r²SCAN+rVV10 gives C$_{4}$H$_{8}$Li$_{2}$N$_{8}$O$_{10}$ in P$\bar{1}$, No. 2 a C 2p electron count per atom (filled states) of 2.1, a DOS-weighted average of E − E$_{VBM}$ over occupied C 2p states of -5.69 eV, an O 2p electron count per atom (filled states) of 4.5, a DOS-weighted average of E − E$_{VBM}$ over occupied O 2p states of -3.75 eV, a N 2p electron count per atom (filled states) of 2.8 and a DOS-weighted average of E − E$_{VBM}$ over occupied N 2p states of -4.25 eV.
r²SCAN+rVV10 predicts that TlAgUSe$_{3}$ in Cmcm, No. 63 has a Tl 6s electron count per atom (filled states) of 1.9, a Tl 6p electron count per atom (filled states) of 0.9, an Ag 4d electron count per atom (filled states) of 9.7 and a U 6d electron count per atom (filled states) of 2.4.
DFT (r2SCAN) gives La$_{2}$MoN$_{3}$ in Immm, No. 71 a N 2p electron count per atom (filled states) of 3.9 and a centre of gravity of the occupied N 2p states with respect to the Fermi energy of -3.43 eV.
r²SCAN+U gives NiCoFeO$_{4}$ in Imma, No. 74 an O 2p electron count per atom (filled states) of 5.1 and a DOS-weighted average of E − E$_{VBM}$ over occupied O 2p states of -3.89 eV.